{"compound": "ThUTc4", "space_group": "F-43m", "method": "r²SCAN", "cell volume [Å³]": 445.4, "number of atoms in the cell": 24}